- Ru₄AlGe₃ (ruthenium aluminum germanide) (P4/mmm), (110) facet: r2SCAN surface formation energy 1.69 J/m2
- LaMnF7 (P21/c): HSE06 maximum absolute local magnetic moment on Mn (atomic-sphere integration) 2.52 μB
- Fe₂(SeO₃)₃ (P6₃/m), (112̄2) facet, terminated by O (out of SeO) over 2 O (out of 3 O), SeO, 2 Fe (out of Fe₂SeO), SeO (out of Fe₂SeO), O (out of 3 O), Se (out of SeO) and O: r2SCAN+U Δz of surface O (positive away from the slab center) 0.33 Å
- In₅AlP₅Sb (Pmm2): GLLB-SC electron effective mass 0.08 mₑ
- eta-carbide-type Ti₄Ir₂O, (100) facet, terminated by half a plane of Ti over Ti: r2SCAN surface formation energy 2.36 J/m2
- Zn₅In₂S₈ (zinc indium sulfide) (I4̄m2), +1.6% uniaxial strain along [110]: PBEsol electron effective mass 0.17 mₑ
- Zn4S2SeTe (P-4m2): PET-MAD-S 1.6 (machine-learned potential) mean atomic volume 22.5 Å³ per atom
- FeNiPt₂ intermetallic (Pmmm): r2SCAN formation energy per atom -0.27 eV atom⁻¹
- Fm3̄m Ba₂MgWO₆(100) covered by P6₃/mmc AuSn(101̄0): r2SCAN+rVV10 (remark: this method failed a lab check: work of separation) work of separation per unit area 0.80 J/m2
- SrCu₃Mn₄O₁₂ (strontium copper manganese oxide) (Im3̄): r2SCAN+U K0 213 GPa
- Ta₃TiC₂Sn₂ (P3m1): r2SCAN (remark: doubtful: the average over energy may be far from the value at the Fermi level itself, and can even change the other way) N(E) within ~0.2 eV of EF 0.429 states/eV per atom
- AgBi₃O₂(PO₄)₂ (P1), Bi vacancy defect, site 1a at 0.18 0.59 0.07: r2SCAN with HSE06 band edges unpaired electron number in the q = -2 state 1, unpaired electron number in the q = -3 state 0.00
- Zr₂InAl intermetallic (P4/mmm): PBEsol elastic stiffness c13 73.72 GPa, elastic stiffness c33 172.6 GPa, elastic stiffness c44 84.95 GPa, Poisson's ratio (Hill) 0.278, vL (polycrystal) 5.196 km/s, transverse acoustic velocity vT in polycrystalline form 2.883 km/s
- 4H-ZnS, antisite S on the Zn sublattice, site 2b at 1/3 2/3 0.25: DD-RSH-CAM (1−/2−) defect level above the top of the valence band 2.85 eV, (1−/2−) defect level below the bottom of the conduction band 1.28 eV
- non-crystalline H₃₄N₁₂Si₅₄ (mass density 2.168 g cm⁻³): r2SCAN+rVV10 (remark: a learned potential made the glass) harmonic cV at 100 K 0.295 J/g·K, harmonic cV at 150 K 0.469 J/g·K, harmonic cV at 200 K 0.621 J/g·K, harmonic cV at 250 K 0.745 J/g·K, harmonic cV at 300 K 0.845 J/g·K, harmonic cV at 400 K 0.989 J/g·K
- Ba₄Sb₂SiSe₁₁ (Cmc2₁): r2SCAN+rVV10 electron effective mass along b 0.57 mₑ, effective mass of electrons along the crystallographic a axis 0.64 mₑ, electron effective mass along [001] 0.81 mₑ